Calculated properties

At the r2SCAN shifted to the HSE06 gap level, KSi2P3 (C2/c) shows a refractive index along c* at a wavelength of 589 nm of 3.01, a refractive index n along [010] at λ = 589 nm of 3.04 and a n (E ∥ a, λ = 589 nm) of 3.04.